- Cu$_2$AuF$_6$ [C2/c]: DFT-r2SCAN volume of the conventional unit cell 509.0 Å³, number of formula units Z 4
- ScZrPCl2 [P3m1]: r²SCAN+rVV10 volume of the conventional unit cell 106.0 Å³, number of formula units Z 1, volume per atom 21.20 Å³
- PtB [R$\bar{3}$m]: DFT-r2SCAN volume of the conventional unit cell (hexagonal axes) 139.7 Å³, number of formula units Z 6
- MgZn3SSeTe2 [Pm]: AM05 volume of the conventional unit cell 208.6 Å³, number of atoms in the cell 8
- K$_2$LiYH$_6$ [Fm$\bar{3}$m]: DFT-r2SCAN volume of the conventional unit cell 622.8 Å³, number of formula units Z 4
- Cd$_2$Zn$_3$STe$_4$ [R3m]: Stillinger-Weber (force field) volume of the conventional unit cell (hexagonal axes) 852.8 Å³, number of formula units Z 3, volume per atom 28.43 Å³
- Ag$_3$BiSe$_4$ [C2/m]: DFT-HSE06 volume of the conventional unit cell 377.0 Å³, number of atoms in the cell 16, volume per atom 23.56 Å³
- GdYAl$_2$O$_6$ [Pmn2$_1$]: DFT-r2SCAN volume of the conventional unit cell 205.6 Å³, number of atoms in the cell 20, volume per atom 10.28 Å³
- Ga$_4$B$_2$N$_3$Sb$_3$ [Cm]: DFT-PBEsol volume of the conventional unit cell 394.0 Å³, number of formula units Z 2
- ZrNbO$_4$ [C2/m]: DFT-r2SCAN volume of the conventional unit cell (Z = 4) 336.2 Å³
- AgGaSe$_2$ [Ibam]: DFT-r2SCAN volume of the conventional unit cell 384.9 Å³, number of atoms in the cell 16, volume per atom 24.05 Å³
- BaCaHgP2 [Cmc2_1]: DFT-r2SCAN volume of the conventional unit cell (20 atoms) 530.6 Å³